Simulation summary

| Crystal | Symmetry | Functional | Result |
|---|---|---|---|
| Al4SiGe3P4 | #8 | r2SCAN | cell volume 508.5 Å³; number of formula units Z 2; volume per atom 21.19 Å³ |
| Mg2CdZnSe4 | #8 | MACE-MPA-0 (machine-learned potential) | volume of the conventional unit cell 432.8 Å³; number of formula units Z 2 |
| Cu3Ga2Sn | #38 | PBEsol | unit cell volume (Z = 2) 182.2 Å³ |
| LiPdIn2 | Fm-3m | optB88-vdW | conventional cell volume 298.1 Å³; number of formula units Z 4 |
| BeTe | #136 | r²SCAN+rVV10 | unit cell volume (Z = 4) 187.9 Å³ |
| MgBe3O4 | #33 | HSE06 | unit-cell volume (32 atoms) 248.6 Å³ |
| Sr6BiFe(BO3)6 | #148 | r2SCAN | volume of the conventional unit cell (hexagonal axes) 1204 Å³; number of atoms in the cell 96 |
| CoNiCu | #44 | EAM (force field) | conventional cell volume (Z = 2) 67.55 Å³; volume per atom 11.26 Å³ |